Crystal & Space group & System & Method & Remark & Result \\
\hline
BaGa2Se4 & Cccm & K on Ba's site & r²SCAN+rVV10 with HSE06 band edges & further charges may be stable & number of singly occupied orbitals in the 0 charge state 1; number of singly occupied orbitals in the -1 charge state 0.00 \\
Ba4O3 & P-43m & Cl on O's site & r²SCAN+rVV10 with HSE06 band edges & - & number of singly occupied orbitals in the 0 charge state 1; number of singly occupied orbitals in the -1 charge state 2 \\
LaV$_2$O$_6$(IO$_3$) & Pbcm & $\mathrm{Ni_{V}}$ center, Wyckoff 4c, x = 0.47, y = 0.25, z = 0 & r²SCAN with HSE06 band edges & - & number of singly occupied orbitals in the +3 charge state 2; number of singly occupied orbitals in the 0 charge state 1; number of singly occupied orbitals in the -2 charge state 3; number of singly occupied orbitals in the -3 charge state 2 \\
Mg$_2$CdSe$_3$ & Cc & $\mathrm{N_{Se}}$ center, crystallographic site 4a located at 0.37, 0.26, 0.63 & r²SCAN+rVV10 with HSE06 band edges & - & number of singly occupied orbitals in the +2 charge state 1; number of singly occupied orbitals in the +1 charge state 0.00; number of singly occupied orbitals in the 0 charge state 1; number of singly occupied orbitals in the -1 charge state 0.00 \\
Ti(SeO$_3$)$_2$ & P2$_1$/c & $\mathrm{Al_{Ti}}$ center & r²SCAN with HSE06 band edges & - & number of singly occupied orbitals in the +1 charge state 0.00; number of singly occupied orbitals in the 0 charge state 1; number of singly occupied orbitals in the -1 charge state 0.00 \\
CuAlTeS & Cc & $\mathrm{V_{Te}}$ center & r²SCAN with HSE06 band edges & - & number of singly occupied orbitals in the +2 charge state 0.00; number of singly occupied orbitals in the 0 charge state 0.00; number of singly occupied orbitals in the -1 charge state 1; number of singly occupied orbitals in the -2 charge state 0.00 \\
SrLuCuS$_3$ & Cmcm & $\mathrm{Cu_{Lu}}$ center & r²SCAN with HSE06 band edges & further charges may be stable & number of singly occupied orbitals in the -1 charge state 1; number of singly occupied orbitals in the -2 charge state 0.00 \\
YAlTeO$_6$ & P$\bar{3}$1c & $\mathrm{V_{Al}}$ center & r²SCAN with HSE06 band edges & - & number of singly occupied orbitals in the -1 charge state 0.00; number of singly occupied orbitals in the -2 charge state 1; number of singly occupied orbitals in the -3 charge state 0.00 \\